Crystal & Space group & Theory & Vertical distance between the top and bottom atoms of a layer [Å] & d$_{interlayer}$ (bulk) [Å] & Shortest interlayer contact distance d$_{min}$ [Å] \\
\hline
monoclinic AtH$_3$LiN & P2$_1$, no. 4 & r²SCAN+rVV10 & 6.92 & 7.24 & 2.90 \\